Simulation summary

PBEsol+DMFT gives Mg4NiRhPt2Sb4 in I222, no. 23 a γel of 16.21 mJ/(mol K²).